DFT results

orthorhombic Hf₆In₅Sb (Cmmm) | r²SCAN | convex hull distance ΔE_hull 84 meV/atom | cohesion energy 4.64 eV/atom | DOS(EF) 0.51 per eV per atom | band-structure Sommerfeld coefficient γ_band 14.5 mJ/(mol K²) | calculated density 11.4 g cm⁻³ | formation energy E_f calculated with spin–orbit coupling (SOC) -0.249 eV/atom